Ba3Sc2MoO9 (#164), at 300 K by DFT-r2SCAN → lattice contribution to the thermal conductivity 4.9 W/mK, κL (isotopically pure) 4.9 W/mK, polycrystalline lattice thermal conductivity (100 nm grain size) 3.6 W/mK, phonon thermal diffusivity Dph 2.0 mm²/s, CV per unit volume 2.42 MJ/(m³ K), heat-capacity-weighted anharmonic phonon linewidth as a percentage of frequency 2.3
BiNiIrO6 (#102), at 600 K by r2SCAN+U → lattice contribution to the thermal conductivity 5.2 W/mK, κL (isotopically pure) 5.2 W/mK, polycrystalline lattice thermal conductivity (100 nm grain size) 3.7 W/mK, phonon thermal diffusivity Dph 1.6 mm²/s, CV per unit volume 3.29 MJ/(m³ K), heat-capacity-weighted anharmonic phonon linewidth as a percentage of frequency 2.9
Ba3NbP3O (#62), at 600 K by r2SCAN+rVV10 → lattice contribution to the thermal conductivity 1.3 W/mK, κL (isotopically pure) 1.3 W/mK, polycrystalline lattice thermal conductivity (100 nm grain size) 0.94 W/mK, phonon thermal diffusivity Dph 0.95 mm²/s, CV per unit volume 1.34 MJ/(m³ K), heat-capacity-weighted anharmonic phonon linewidth as a percentage of frequency 4.8
Rb2CuVS4 (#70), at 600 K by r2SCAN+rVV10 → lattice contribution to the thermal conductivity 0.65 W/mK, κL (isotopically pure) 0.65 W/mK, polycrystalline lattice thermal conductivity (100 nm grain size) 0.61 W/mK, phonon thermal diffusivity Dph 0.42 mm²/s, CV per unit volume 1.56 MJ/(m³ K), heat-capacity-weighted anharmonic phonon linewidth as a percentage of frequency 7.1
ordered Hf0.5Ti0.5O2 (#1), at 300 K by DFT-r2SCAN → κ_lat (a axis) 4.2 W/mK, κL along b 2.8 W/mK, phonon thermal conductivity parallel to c 4.0 W/mK
BaNiCr2O8 (#148), at 600 K by r2SCAN+U → κ_lat (a axis) 1.7 W/mK, κL along b 1.7 W/mK, phonon thermal conductivity parallel to c 1.1 W/mK
Ba2NdRuO6 (#12), at 300 K by DFT-r2SCAN → lattice contribution to the thermal conductivity 2.1 W/mK, κL (isotopically pure) 2.1 W/mK, polycrystalline lattice thermal conductivity (100 nm grain size) 1.9 W/mK, phonon thermal diffusivity Dph 0.93 mm²/s, CV per unit volume 2.25 MJ/(m³ K), heat-capacity-weighted anharmonic phonon linewidth as a percentage of frequency 3.4
YScSi2O7 (#5), at 600 K by DFT-r2SCAN → κ_lat (a axis) 4.3 W/mK, κL along b 3.2 W/mK, phonon thermal conductivity parallel to c 3.9 W/mK
Al2Se2S (Imm2), at 600 K by r2SCAN+rVV10 → lattice contribution to the thermal conductivity 5.9 W/mK, κL (isotopically pure) 6.0 W/mK, polycrystalline lattice thermal conductivity (100 nm grain size) 4.1 W/mK, phonon thermal diffusivity Dph 3.5 mm²/s, CV per unit volume 1.68 MJ/(m³ K), heat-capacity-weighted anharmonic phonon linewidth as a percentage of frequency 2.0
cubic SrMnO3, at 300 K by r2SCAN+U → lattice contribution to the thermal conductivity 8.3 W/mK, κL (isotopically pure) 8.3 W/mK, polycrystalline lattice thermal conductivity (100 nm grain size) 7.0 W/mK, phonon thermal diffusivity Dph 2.7 mm²/s, CV per unit volume 3.02 MJ/(m³ K), heat-capacity-weighted anharmonic phonon linewidth as a percentage of frequency 3.6
Sr3ScCrO6 (#167), at 600 K by r2SCAN+U → lattice contribution to the thermal conductivity 4.2 W/mK, κL (isotopically pure) 4.2 W/mK, polycrystalline lattice thermal conductivity (100 nm grain size) 3.6 W/mK, phonon thermal diffusivity Dph 1.4 mm²/s, CV per unit volume 2.91 MJ/(m³ K), heat-capacity-weighted anharmonic phonon linewidth as a percentage of frequency 3.4
CsTmCoS3 (Cmcm), at 600 K by r2SCAN+rVV10 → lattice contribution to the thermal conductivity 1.3 W/mK, κL (isotopically pure) 1.3 W/mK, polycrystalline lattice thermal conductivity (100 nm grain size) 1.1 W/mK, phonon thermal diffusivity Dph 0.80 mm²/s, CV per unit volume 1.59 MJ/(m³ K), heat-capacity-weighted anharmonic phonon linewidth as a percentage of frequency 3.4
ScAl(BO3)2 (#148), at 300 K by DFT-r2SCAN → lattice contribution to the thermal conductivity 22 W/mK, κL (isotopically pure) 22 W/mK, polycrystalline lattice thermal conductivity (100 nm grain size) 14 W/mK, phonon thermal diffusivity Dph 7.9 mm²/s, CV per unit volume 2.75 MJ/(m³ K), heat-capacity-weighted anharmonic phonon linewidth as a percentage of frequency 0.83
CaMnSe2 (#166), at 300 K by DFT-r2SCAN → lattice contribution to the thermal conductivity 2.7 W/mK, κL (isotopically pure) 2.7 W/mK, polycrystalline lattice thermal conductivity (100 nm grain size) 2.3 W/mK, phonon thermal diffusivity Dph 1.6 mm²/s, CV per unit volume 1.73 MJ/(m³ K), heat-capacity-weighted anharmonic phonon linewidth as a percentage of frequency 2.9
Na3La9O3(BO3)8 (P-62m), at 300 K by DFT-r2SCAN → lattice contribution to the thermal conductivity 2.1 W/mK, κL (isotopically pure) 2.3 W/mK, polycrystalline lattice thermal conductivity (100 nm grain size) 1.7 W/mK, phonon thermal diffusivity Dph 0.93 mm²/s, CV per unit volume 2.30 MJ/(m³ K), heat-capacity-weighted anharmonic phonon linewidth as a percentage of frequency 3.2
Zn2SnGeN4 (#82), at 300 K by DFT-r2SCAN → κ_lat (a axis) 45 W/mK, κL along b 45 W/mK, phonon thermal conductivity parallel to c 47 W/mK
CaLaNiFeO6 (#7), at 600 K by r2SCAN+U → lattice contribution to the thermal conductivity 2.1 W/mK, κL (isotopically pure) 2.1 W/mK, polycrystalline lattice thermal conductivity (100 nm grain size) 1.8 W/mK, phonon thermal diffusivity Dph 0.59 mm²/s, CV per unit volume 3.53 MJ/(m³ K), heat-capacity-weighted anharmonic phonon linewidth as a percentage of frequency 6.7
Na2SnO3 (#15), at 600 K by DFT-r2SCAN → κ_lat (a axis) 3.1 W/mK, κL along b 3.4 W/mK, phonon thermal conductivity parallel to c 2.0 W/mK
BaIn2As2 (#10), at 300 K by r2SCAN+rVV10 → κ_lat (a axis) 2.4 W/mK, κL along b 3.5 W/mK, phonon thermal conductivity parallel to c 2.3 W/mK
Tb2O2S (#164), at 600 K by DFT-r2SCAN → lattice contribution to the thermal conductivity 7.2 W/mK, κL (isotopically pure) 7.2 W/mK, polycrystalline lattice thermal conductivity (100 nm grain size) 4.9 W/mK, phonon thermal diffusivity Dph 3.0 mm²/s, CV per unit volume 2.38 MJ/(m³ K), heat-capacity-weighted anharmonic phonon linewidth as a percentage of frequency 2.5
YBiTe3 (#11), at 600 K by r2SCAN+rVV10 → κ_lat (a axis) 0.54 W/mK, κL along b 1.0 W/mK, phonon thermal conductivity parallel to c 0.58 W/mK
AuSbO3 (#12), at 300 K by DFT-r2SCAN → lattice contribution to the thermal conductivity 16 W/mK, κL (isotopically pure) 16 W/mK, polycrystalline lattice thermal conductivity (100 nm grain size) 8.6 W/mK, phonon thermal diffusivity Dph 7.7 mm²/s, CV per unit volume 2.04 MJ/(m³ K), heat-capacity-weighted anharmonic phonon linewidth as a percentage of frequency 0.95
chalcopyrite MgSiP2 (#122), at 600 K by DFT-r2SCAN → lattice contribution to the thermal conductivity 12 W/mK, κL (isotopically pure) 12 W/mK, polycrystalline lattice thermal conductivity (100 nm grain size) 6.7 W/mK, phonon thermal diffusivity Dph 6.2 mm²/s, CV per unit volume 1.89 MJ/(m³ K), heat-capacity-weighted anharmonic phonon linewidth as a percentage of frequency 1.4
Nb3SBr7 (#156), at 300 K by r2SCAN+rVV10 → lattice contribution to the thermal conductivity 4.2 W/mK, κL (isotopically pure) 4.2 W/mK, polycrystalline lattice thermal conductivity (100 nm grain size) 2.6 W/mK, phonon thermal diffusivity Dph 2.7 mm²/s, CV per unit volume 1.54 MJ/(m³ K), heat-capacity-weighted anharmonic phonon linewidth as a percentage of frequency 0.84